{"formula": "AuCoPd2As2", "sg": "P-4m2", "xc": "r2SCAN+rVV10", "volume of the unit cell [Å³]": 94.12, "number of atoms in the cell": 6}
{"formula": "In2SbS", "sg": "P4/mmm", "xc": "PET-OMAD-S (machine-learned potential)", "volume of the unit cell [Å³]": 98.30, "number of formula units Z": 1, "volume per atom [Å³]": 24.58}